Simulation summary

Tm₃Li₂Ge₃ in Cmcm, (130) slab, outermost layer 2 Li, subsurface Tm₂Ge₂ | DFT-r2SCAN | surface energy per unit area 1.0 J/m²
TaₓNb₁₋ₓON (x = 0.25) in P2₁/c, random substitutional alloy | DFT-r2SCAN | atomic volume 11 Å^3/atom
GaZnSm in P6₃/mmc | DFT-r2SCAN | gallium 4p occupation number per atom 2.9 | normalized first moment of the occupied Ga 4p projected density of states about E_F -1.91 eV
LiScGeS4 in Pnma | r2SCAN+rVV10 | magnetization M 0.0 μB/atom